Q: What does DFT-PBEsol give for C₄Ca₃Fe₄La [I4mm] (-1.5% (100) biaxial strain)?
A: The lowest q = 0 optical phonon frequency ν_opt (minus sign if imaginary) is 92.89 cm-1.

Q: What does DFT (r2SCAN) give for NbRu₂Zn [P4/mmm]?
A: The absorption cross section per particle volume (C_abs/V) for a small sphere immersed in water, 400 to 700 nm is 5.9 μm²/μm³ and the absorption cross section per particle volume (C_abs/V) for a small sphere immersed in water, 700 to 1350 nm is 4.4 μm²/μm³.

Q: What does r²SCAN with HSE06 band edges give for a Li-on-Sr substitution in Ga₂O₈Si₂Sr feldspar (remark: further charges may be stable)?
A: The acceptor level (0/-) above Ev is 1.83 eV and the acceptor level (0/-) below Ec is 4.03 eV.

Q: What does hybrid DFT (HSE06) give for CdPbSe₂ [R3m]?
A: The theoretical E_gap is 1.45 eV.

Task: estimate the DFT-PBEsol result for CuS₈Sc₅ [F-43m].
Answer: mean atomic volume 20.5 Å³ per atom

Q: What does DFT (r2SCAN) give for GePdS [Pca2₁] (300 K)?
A: The phonon thermal conductivity is 17 W/(m K), the kL (no isotope scattering) is 18 W/(m K), the phonon thermal conductivity for a grain size of 100 nm is 8.2 W/(m K), the lattice component of thermal diffusivity is 8.0 mm²/s, the volumetric specific heat at constant volume is 2.18 MJ/(m³ K) and the anharmonic phonon line width in % of frequency (heat-capacity-weighted average) is 0.42.

Q: What does DFT (r2SCAN) give for luzonite-type Ga₃InP₄ (300 K)?
A: The cubic-to-harmonic force ratio in percent at classical thermal displacements is 16, the percentage share of four-phonon interactions in the scattering of heat-conducting phonons is 19 and the tunnelling contribution as a percentage of thermal conductivity is 0.00.

Task: estimate the r²SCAN+rVV10 result for Ca₂Cs₃PaSe₆ [C2/m].
Answer: formation energy relative to the convex hull 0.0 meV per atom, energy of cohesion 4.36 eV per atom, D_calc 4.99 g/cc and E_form (SOC) -1.876 eV per atom